DFT results

compound	space group	system	theory	directionally averaged κL at 300 K from the r2SCAN phonon BTE with one element's mass altered [W/m-K]	lattice thermal conductivity along the most conductive direction at 300 K (BTE, r2SCAN, atomic mass of one element changed) [W/m-K]	smallest principal component of the lattice thermal conductivity tensor at 300 K from the Boltzmann transport equation with r²SCAN and a modified mass for one element [W/m-K]	ratio of κph along the most conductive direction to that along the least conductive at 300 K with one element assigned a different mass (Boltzmann transport, r²SCAN meta-GGA)	κ_lat (avg., isotopically pure, 300 K, r2SCAN-BTE, mass of one element modified) [W/m-K]	mean phonon Γ/ω at 300 K (r2SCAN BTE, atomic mass of one species altered) [%]
wurtzite magnesium selenide	P63mc	temperature: 300, mass of: Se, mass: 127.6	Boltzmann equation in r²SCAN+rVV10, with Se's mass set to 127.6	20.75	24.21	19.02	1.27	22.93	0.80